{"formula": "La3GaSe2", "sg": "Fddd", "xc": "r²SCAN+rVV10", "unit-cell volume [Å³]": 2814, "number of atoms in the cell": 96, "volume per atom [Å³]": 29.31}
{"formula": "PVO4", "sg": "I41/amd", "xc": "DFT-PBEsol", "volume of the unit cell [Å³]": 232.9, "number of formula units Z": 4}
{"formula": "WReSTe3", "sg": "P3m1", "xc": "rev-vdW-DF2", "unit cell volume [Å³]": 140.7, "number of atoms in the cell": 6, "volume per atom [Å³]": 23.45}
{"formula": "SrLi2GeS2Se2", "sg": "C2", "xc": "HISS", "unit cell volume (16 atoms) [Å³]": 359.1, "volume per atom [Å³]": 22.44}
{"formula": "W4Se5Te3", "sg": "P3m1", "xc": "PBE+D3(BJ)", "volume of the conventional unit cell [Å³]": 257.1, "number of formula units Z": 1, "volume per atom [Å³]": 21.43}
{"formula": "NaLaBiI", "sg": "P4/mmm", "xc": "PET-OMat-S (machine-learned potential)", "unit cell volume [Å³]": 145.6, "number of formula units Z": 1}
{"formula": "InSb (indium antimonide)", "xc": "revTPSS", "unit cell volume [Å³]": 281.3, "number of formula units Z": 4}
{"formula": "Cd6TiO8", "sg": "Fm-3m", "xc": "DFT-HSE06", "unit cell volume (60 atoms) [Å³]": 812.2, "volume per atom [Å³]": 13.54}